[r2SCAN] Ta5Mn4Ni (P4/mmm): E above hull = 60 meV atom⁻¹, cohesive energy per atom = 5.84 eV per atom, DOS at the Fermi level = 0.49 per eV per atom, bare linear specific-heat coefficient γb = 11.6 mJ/(mol K²), ρ_calc = 13.88 g/cc, formation energy E_f calculated with spin–orbit coupling (SOC) = -0.119 eV per atom
[r²SCAN+rVV10] amorphous Si77H23 at 2.113 g/cm³ (remark: a learned potential made the glass): S_vib at T = 300 K = 2.09 k_B per atom, phonon zero-point energy = 92.8 meV atom⁻¹
[PBEsol+DMFT] CrPt (Pmma, orthorhombic), -3% biaxial strain in the (001) plane: Sommerfeld coefficient γ = 17.512 mJ/(mol K²)
[r2SCAN] amorphous Fe74B15Nb11 (remark: a learned potential made the glass): S_vib at T = 300 K = 3.21 k_B per atom, phonon zero-point energy = 44.8 meV atom⁻¹
[r2SCAN] VRhGa (P63/mmc, hexagonal): E above hull = 4 meV atom⁻¹, cohesive energy per atom = 4.87 eV per atom, DOS at the Fermi level = 0.58 per eV per atom, bare linear specific-heat coefficient γb = 4.08 mJ/(mol K²), ρ_calc = 8.97 g/cc
[r2SCAN] Y3Mg3IrZn2 (P-62m, hexagonal): E above hull = 43 meV atom⁻¹, cohesive energy per atom = 3.47 eV per atom, DOS at the Fermi level = 1.02 per eV per atom, bare linear specific-heat coefficient γb = 21.60 mJ/(mol K²), ρ_calc = 5.50 g/cc, formation energy E_f calculated with spin–orbit coupling (SOC) = -0.402 eV per atom
[PBEsol+DMFT] Ag4Ni (C2/m, monoclinic): Sommerfeld coefficient γ = 11.880 mJ/(mol K²)
[r²SCAN+U] MnOF (Pm, monoclinic): E above hull = 33 meV atom⁻¹, DOS at the Fermi level = 0.04 per eV per atom, bare linear specific-heat coefficient γb = 0.30 mJ/(mol K²), ρ_calc = 4.47 g/cc